According to band alignment in G0W0 (on r²SCAN's bands), a (0001)-oriented Ga<sub>2</sub>TeS surface (P3m1, No. 156) (remark: from the mean of two unlike faces) has a surface quasiparticle ionisation energy (IE) from G_0W_0 of 5.72 eV and an electron affinity χ of the lowest-energy surface from G_0W_0 of 3.98 eV.